| Formula | System | Method | Remark | Transition level ε(0/1-) measured from the VBM [eV] | Transition level ε(0/1-) measured down from the CBM [eV] | Transition level ε(1+/1-) measured from the VBM [eV] | Transition level ε(1+/1-) measured down from the CBM [eV] |
|---|---|---|---|---|---|---|---|
| Hf33.33O66.67 glass | Cu_{i}, arithmetic mean over sites | HSE06 | this method failed its lab check; a learned potential made the glass | 4.11 | 1.51 | 4.47 | 1.14 |